According to r2SCAN meta-GGA, Al8P3As5 (space group Amm2) has a unit cell volume of 701.8 Å³ and a number of formula units Z of 2.
At the DFT (PBEsol) level, Ta3NbAsN3 (space group Cm) shows a unit cell volume of 195.7 Å³, a number of atoms in the cell of 16 and a volume per atom of 12.23 Å³.
At the r2SCAN+D3(BJ) level, BiSbSTeSe (space group Cm) shows a cell volume (Z = 4) of 588.4 Å³ and a volume per atom of 29.42 Å³.
According to DFT (PBE), PtCu2Al (space group C2/m) has a cell volume V of 108.6 Å³ and a number of formula units Z of 2.
According to r2SCAN+rVV10, Ca2AcPaSb4 (space group P2/m) has a unit cell volume of 265.8 Å³ and a number of formula units Z of 1.
At the GFN1-xTB (tight binding) level, B20 cobalt monosilicide (space group P213) shows a unit cell volume (Z = 4) of 91.95 Å³.
According to r2SCAN+rVV10, Rh2UO6 (space group P-31m) has a unit cell volume of 112.0 Å³ and a number of formula units Z of 1.
According to r2SCAN+rVV10, Cs2LiScI6 (space group Fm-3m) has a cell volume of 1579 Å³ and a number of atoms in the cell of 40.
According to rVV10, TiSn2NbTe8 (space group P3m1) has a unit-cell volume of 366.1 Å³ and a number of formula units Z of 1.
According to DFT (PBEsol), In2GaAlP4 (space group Cm) has a volume of the unit cell of 362.8 Å³ and a number of formula units Z of 2.
At the DFT (PBE) level, GaAlO3 (space group R32) shows a conventional cell volume (hexagonal axes) of 283.8 Å³ and a number of atoms in the cell of 30.
According to r2SCAN meta-GGA, Pt2Si3 (space group P63/mmc) has a cell volume V (Z = 2) of 159.1 Å³.
At the r2SCAN meta-GGA level, SrIn2N2 (space group P63/mmc) shows a conventional cell volume of 175.9 Å³ and a number of formula units Z of 2.
At the r2SCAN meta-GGA level, Ti2SiN (space group P63/mmc) shows a unit cell volume (8 atoms) of 97.84 Å³.
According to DFT (PBEsol), BeCo (space group Pm-3m) has a cell volume of 17.09 Å³ and a number of formula units Z of 1.
At the r2SCAN meta-GGA level, Ta2Ge (space group I4/mcm) shows a unit-cell volume (Z = 4) of 200.6 Å³.